DFT results

r2SCAN+U run on Fe5O(PO4)3 (P-1) finished: enthalpy of formation = -2.07 eV per atom
r²SCAN run on Sr2AuO3 (C2/m) finished: ρ_calc = 7.17 g cm⁻³, energy relative to competing phases = 65 meV atom⁻¹, cohesive energy Ec = 4.69 eV per atom
r2SCAN+rVV10 run on BaNiPdP4 (I-4m2), uniaxial strain ε = -1.5% along [100] finished: calculated band gap Eg = 0.00 eV
r²SCAN run on Y2CoIrSi4 (Amm2) finished: real dielectric function ε1(633 nm) = -0.81, imaginary part of the dielectric function at 633 nm = 14